compound	symmetry	theory	unit cell volume (6 atoms) [Å³]
K2Na2SeS	P4mm	r²SCAN+rVV10	160.7